Zn3Rh4Ta2 [C2/m, No. 12] / r2SCAN / C11: 321 GPa / C12: 209 GPa / C13: 143 GPa / C22: 259 GPa / C23: 157 GPa / C33: 308 GPa
Ni2CaGe2 [I4/mmm, No. 139], neutral Va_Ca, Ca-rich / r2SCAN / E_f (unrelaxed): 3.59 eV / net moment change: 0.0 Bohr magnetons